With PBEsol, we obtain for CdSnGeZnO4 (space group Pm) a unit cell volume of 112.6 Å³ and a number of formula units Z of 1.
With PBEsol, we obtain for Ge4WSiO8 (space group P2/m) a conventional cell volume of 181.3 Å³ and a number of formula units Z of 1.
Calculations on Mn3CoIn4 (space group P4/mmm) with SOGGA yield a cell volume of 126.3 Å³ and a number of atoms in the cell of 8.
Calculations on Ta2Nb3Au (space group Cmmm) with HSE06 yield a volume of the unit cell (Z = 2) of 212.3 Å³.
Calculations on rutile TiO2 (space group P42/mnm) with LDA yield a unit cell volume (Z = 2) of 60.63 Å³.
Calculations on ZrSeTe (space group P1) with r2SCAN+D3(BJ) yield a unit cell volume of 341.4 Å³, a number of formula units Z of 4 and a volume per atom of 28.45 Å³.
With r2SCAN+rVV10, we obtain for K4PtTe2 (space group R-3m) a cell volume (hexagonal axes) of 801.6 Å³ and a number of formula units Z of 3.
Calculations on ZnHfN2 (space group P3m1) with HSE06 yield a unit-cell volume (4 atoms) of 48.40 Å³.